{"formula": "Hg3SSeTe", "sg": "Imm2", "xc": "PET-OMat-S (machine-learned potential)", "conventional cell volume [Å³]": 377.4, "number of atoms in the cell": 12}
{"formula": "NaCuZrSe3", "sg": "Cmcm", "xc": "DFT-PBEsol", "conventional cell volume (Z = 4) [Å³]": 512.3}